First-principles data

| crystal | space group | theory | result |
|---|---|---|---|
| orthorhombic Na2BaTiSe4 | #70 | DFT-PBE | unit cell volume 1888 Å³; number of formula units Z 8; volume per atom 29.50 Å³ |
| rhombohedral Pt3Ni4 | #166 | DFT-r2SCAN | unit cell volume (hexagonal axes, Z = 3) 274.0 Å³ |